Ga2Te5 (I4/m), Ga vacancy
functional: r2SCAN+rVV10 with HSE06 band edges
ε(3-/-) − Ev: 0.50 eV
Ec − ε(3-/-): 1.01 eV

B2 C6 Ca1 (Fmm2)
functional: r2SCAN
remark: without LO-TO splitting
highest Γ-point phonon frequency: 1424 cm-1

AgReBr6 (R-3)
functional: r2SCAN+rVV10
Bader partial charge averaged over Ag sites: 0.59 e
Bader partial charge averaged over Re sites: 1.53 e
Bader partial charge averaged over Br sites: -0.35 e

Ir4 Mn1 P3 Y2 (P-4m2)
functional: r2SCAN
absolute value of the spin moment μS at the Mn site (SOC included): 3.10 μ_B

Fr3IBr2 (P-3m1)
functional: r2SCAN+rVV10
Fr–Br nearest-neighbor distance: 3.70 Å
Fr–I nearest-neighbor distance: 3.88 Å

C11H8AgN5O3 (P-1)
functional: r2SCAN+rVV10 shifted to the HSE06 gap
refractive index in the long-wavelength limit: 1.87
electronic dielectric constant: 3.48
589 nm refractive index: 1.93
Δn (long-wavelength limit): 0.397
double refraction for 589 nm light: 0.454
V-number: 18

HgCdO2 (C2/m), Cl on O's site
functional: r2SCAN with HSE06 band edges
remark: further charges may be stable; The perfect crystal gains by a distortion that a defect or a carrier set off in another calculation, so it is probably unstable at 0 K, and these numbers are for the undistorted form
ε(0/+) − Ev: 1.79 eV

a-Si-Ca-O-N (cation ratio Si:Ca = 89:11, N/(N+O) = 0.59)
functional: r2SCAN+rVV10
remark: a learned potential made the glass
density: 2.86 g cm⁻³

Sr2Ge (Fm-3m)
functional: r2SCAN
conduction-band Fröhlich electron–phonon coupling constant: 0.860
electron polaron binding energy: 17 meV
electron polaron effective mass: 0.70 m0
Fröhlich coupling constant α for holes: 1.13
polaron binding energy for holes: 23 meV
hole-polaron mass m_pol: 1.5 m0

Bi2Te3(0001) (R-3m)/BN(0001) (P63/mmc) interface
functional: r2SCAN+rVV10
work of separation: 0.279 J/m2
minimum interfacial distance: 3.72 Å
interface dipole: 0.263 eV

F2 H3 (P1), pressure: 3 GPa
functional: rVV10
lowest optical phonon frequency at Γ (imaginary shown as negative): 45.90 cm-1

In2 Sc3 Zn3 (Cmcm)
functional: r2SCAN
Bader partial charge averaged over Sc sites: 1.47 e
Bader partial charge averaged over Zn sites: -0.96 e
Bader partial charge averaged over In sites: -0.77 e

Na2 O4 U1 (P2/m)
functional: HSE06
computed direct band gap: 3.22 eV

Sc2InGaN4 (Cmmm), +1.2% biaxial strain in the (100) plane
functional: r2SCAN
lattice parameter a: 6.303 Å
unit-cell parameter b: 9.195 Å
lattice parameter c: 3.188 Å
density: 5.941 g cm⁻³
average nearest-neighbour interatomic distance: 2.211 Å
min. Sc–1NN distance: 2.241 Å

Ca3 N3 V1 (Cmcm)
functional: HSE06
electronic dielectric constant: 6.32
refractive index (RI): 2.51
optical birefringence: 0.614
below-gap reflectance: 0.186
high-frequency polarizability α∞: 16.9 Å³ per formula unit

Cu3 O12 Ru4 (Im-3)
functional: r2SCAN
average spin moment per Cu atom including induced moments: 0.45 μ_B
average spin moment per Ru atom including induced moments: 2.08 μ_B

Br6 Cs2 Pb1 Sr1 (P4/mmm)
functional: r2SCAN+rVV10
energy spacing of the two uppermost valence bands: 1.22 eV

Ca4AlSi3 (Pmm2)
functional: r2SCAN
real relative permittivity (n² − k²) at 633 nm: 7.3
ε2 at 633 nm: 11

Am1 C1 O5 Rb1 (P63/mmc)
functional: r2SCAN
formation enthalpy: -2.17 eV per atom

La2 Si1 (Cmcm)
functional: optB88-vdW
average volume per atom: 31.2 Å³/atom

Ca2FeO3Cl (P4/nmm), -2% biaxial strain in the (001) plane
functional: r2SCAN
magnetic moment per atom: 0.67 μ_B/atom

Pt2 Sr1 Zn2 (I4/mmm)
functional: r2SCAN
absorption cross section per unit volume of a small sphere in water from 400 to 700 nm: 25 μm²/μm³
absorption cross section per unit volume of a small sphere in water from 700 to 1350 nm: 3.2 μm²/μm³

As3 Be2 Ge2 P1 (C2)
functional: r2SCAN
bulk modulus divided by modulus of rigidity: 1.31
longitudinal acoustic velocity: 5.98 km s⁻¹
shear wave velocity: 3.68 km s⁻¹
Debye-averaged speed of sound: 4.06 km s⁻¹
Debye temperature: 451 K
κph,min: 1.0 W/(m K)

Ag2 B1 Ga1 S1 Se3 (P1)
functional: r2SCAN+D3(BJ)
formation enthalpy: -0.38 eV per atom